{"compound": "Sr2CoTiO6", "space_group": "Fm-3m", "method": "r2SCAN+U", "electron band mass [mₑ]": 2.40}
{"compound": "C₁₂H₂₆N₂O₁₀", "space_group": "P-1", "method": "r2SCAN+rVV10", "electron band mass [mₑ]": 6.90}
{"compound": "BaLaNiO₆Sb", "space_group": "Cm", "method": "DFT-PBEsol", "remark": "doubtful", "electron band mass [mₑ]": 1.72}
{"compound": "C₇H₁₄N₄OS", "space_group": "P-1", "method": "r2SCAN+rVV10", "electron band mass [mₑ]": 6.30}
{"compound": "C₂H₈N₂O₇V₂Zn₂", "space_group": "P2₁", "method": "r2SCAN+U+rVV10", "electron band mass [mₑ]": 25.00}
{"compound": "cesium lithium magnesium bromide Cs₃LiMg₂Br₈", "space_group": "P-3m1", "method": "r2SCAN+rVV10", "electron band mass [mₑ]": 0.37}
{"compound": "SeTe₂Zn₃", "space_group": "C222", "system": "+1.5% (001) biaxial strain, out-of-plane dimension fixed", "method": "DFT-HSE06", "electron band mass [mₑ]": 0.09}
{"compound": "rubidium scandium telluride RbScTe₂", "space_group": "P6₃/mmc", "method": "DFT-PBEsol", "electron band mass [mₑ]": 0.59}
{"compound": "C₂H₄N₂Se₂", "space_group": "P2₁/c", "method": "rVV10", "electron band mass [mₑ]": 1.10}
{"compound": "Al₂O₆SiZn", "space_group": "C2/c", "method": "DFT-r2SCAN", "electron band mass [mₑ]": 0.54}
{"compound": "Hg₂S₅Se₂Zn₅", "space_group": "R3m", "method": "DFT-PBEsol", "electron band mass [mₑ]": 0.09}
{"compound": "HgS₂Se₂Zn₃", "space_group": "Pm", "method": "DFT (LDA)", "electron band mass [mₑ]": 0.09}